La12YMg3 in P4/mmm by r²SCAN => volume per atom 35.0 A^3/atom
Ti4CuTe8 in F-43m by r²SCAN => volume per atom 27.2 A^3/atom
Rb4HClBr2 in P2/m by r2SCAN+rVV10 => volume per atom 35.9 A^3/atom
VCrB2 in Amm2, at p = 2.5 GPa by PET-MAD-S 1.6 (machine-learned potential) => volume per atom 8.5 A^3/atom